1. CsSrScF<sub>6</sub> in Imma: DFT-r2SCAN energy above hull (E<sub>hull</sub>) 51 meV atom⁻¹, cohesive energy E<sub>c</sub> 5.28 eV atom⁻¹, ρ 3.74 g/cm^3
2. CdZn<sub>4</sub>O<sub>5</sub> in I-4, (100) facet, thickness t = 14.7 Å: DFT-r2SCAN specific surface energy 1.55 J/m^2
3. Ba<sub>2</sub>Sr<sub>2</sub>Ca<sub>4</sub>Si<sub>3</sub>Ge in I4mm: DFT (LDA) atomic volume 30.3 A^3/atom
4. SrSnS<sub>3</sub> in Pm-3m, under an applied pressure of 12 GPa: DFT-r2SCAN polycrystalline Poisson's ratio ν (Hill average) 0.319, polycrystalline longitudinal sound velocity 6.259 km s⁻¹, transverse sound velocity v<sub>t</sub> of the polycrystalline aggregate 3.224 km s⁻¹, Debye characteristic temperature from elastic data 384.9 K